{"compound": "Ca2CuAu", "space_group": "P21/m", "method": "r²SCAN", "(ρλ)_max (worst transport axis) [×10⁻¹⁶ Ω m²]": 21.0}
{"compound": "monoclinic Y2ZnSn", "space_group": "P2_1/m, no. 11", "method": "r²SCAN", "(ρλ)_max (worst transport axis) [×10⁻¹⁶ Ω m²]": 29.8, "spin polarization P of the electric current [%]": 23}
{"compound": "tetragonal ordered LaPd2Sn0.5Si1.5", "space_group": "P-4m2, no. 115", "method": "r²SCAN", "(ρλ)_max (worst transport axis) [×10⁻¹⁶ Ω m²]": 24.4}
{"compound": "Ag7PdF12", "space_group": "R-3", "method": "r²SCAN", "(ρλ)_max (worst transport axis) [×10⁻¹⁶ Ω m²]": 109, "spin polarization P of the electric current [%]": -93}